Simulation summary

According to DFT (r2SCAN), Ir3RhGe4 (Pm, #6) has a main component Vzz of the EFG tensor at Rh of 7.63 ×10²¹ V/m² and an electric field gradient asymmetry η at the rhodium nucleus of 0.77.

At the MS0 level, ordered InP0.75As0.25 (P3m1, #156) shows a theoretical minimum direct energy gap of 0.656 eV.